HSE06+D3 gives a two-dimensional structure of HfS2Br2 [C2/m, No. 12] (layer number N = 1) a cleaving energy of 0.17 J/m².
r²SCAN+D3(BJ) gives a two-dimensional structure of NbS2 [R3m, No. 160] (layer number N = 1) a cleaving energy of 0.55 J/m².
HSE06+D3 gives a two-dimensional structure of GaCl [C2/m, No. 12] (layer number N = 1) a cleaving energy of 0.12 J/m².
r²SCAN+D3(BJ) predicts that a two-dimensional structure of Sn3S4Se2 [C2/m, No. 12] (2 layers thick) has a cleaving energy of 0.29 J/m².
rVV10 predicts that a two-dimensional structure of FeTa2S6 [C2/m, No. 12] (2 layers thick) has a cleaving energy of 0.45 J/m².
HSE06+D3 gives a two-dimensional structure of InS [R-3m, No. 166] (layer number N = 1) a cleaving energy of 0.19 J/m².
r²SCAN+D3(BJ) gives a two-dimensional structure of ordered WS1.5Te0.5 [C2/m, No. 12] (2 layers thick) a cleaving energy of 0.49 J/m².
PET-MAD-S 1.6+D3(BJ) (machine-learned potential) gives a sheet of CdAt2 [R-3m] (2 layers) a cleaving energy of 0.28 J/m².
HSE06+D3 predicts that a two-dimensional structure of TiS2 [P63mc, No. 186] (5 layers thick) has a cleaving energy of 0.29 J/m².
r²SCAN+D3(BJ) predicts that a two-dimensional structure of Sn3S3Se2Te [Cm, No. 8] (layer number N = 1) has a cleaving energy of 0.29 J/m².
HSE06+D3 gives a two-dimensional structure of NiPSe3 [R-3, No. 148] (layer number N = 1) (remark: not the ground state) a cleaving energy of 0.23 J/m².
r²SCAN+D3(BJ) gives a sheet of SiSTe [P21/c] (1 layer) a cleaving energy of 0.22 J/m².
HSE06+D3 gives a two-dimensional structure of As2OS2 [P1, No. 1] (2 layers thick) a cleaving energy of 0.22 J/m².
rVV10 predicts that a two-dimensional structure of ordered In0.875Ga0.125Se [Cm, No. 8] (layer number N = 1) has a cleaving energy of 0.33 J/m².
PET-OMat-S+D3(BJ) (machine-learned potential) predicts that a sheet of Sb2SSe2 [R-3m] (2 layers) has a cleaving energy of 0.34 J/m².
rev-vdW-DF2 gives a two-dimensional structure of Cu2MoSe4 [P-42m, No. 111] (2 layers thick) a cleaving energy of 0.31 J/m².
r²SCAN+D3(BJ) predicts that a two-dimensional structure of RhNi3Se8 [P-3m1, No. 164] (2 layers thick) has a cleaving energy of 0.68 J/m².
rVV10 gives a sheet of HfPt2S6 [R-3] (3 layers) a cleaving energy of 0.42 J/m².
r²SCAN+D3(BJ) predicts that a two-dimensional structure of Cu2TeCl6 [R-3, No. 148] (layer number N = 1) has a cleaving energy of 0.25 J/m².
HSE06+D3 gives a sheet of BiSeI [P21/m] (2 layers) a cleaving energy of 0.16 J/m².
HSE06+D3 gives a sheet of Mo2SSeTe2 [Cm] (3 layers) a cleaving energy of 0.36 J/m².
HSE06+D3 gives a two-dimensional structure of ordered HfPtS1.5Se2.5 [Cm, No. 8] (2 layers thick) a cleaving energy of 0.30 J/m².
r²SCAN+rVV10 predicts that a two-dimensional structure of TaMoS2Te2 [Pm, No. 6] (3 layers thick) has a cleaving energy of 0.49 J/m².
rVV10 gives a two-dimensional structure of Cd2SnBr6 [C2/m, No. 12] (2 layers thick) a cleaving energy of 0.25 J/m².